First-principles data

We ran PBEsol on Ni2Al2GeSi (Pnma) (compare: mixture) and found that its volume in PBEsol is 14.11 Å³ per atom and its formation energy in PBEsol is -0.494 eV per atom.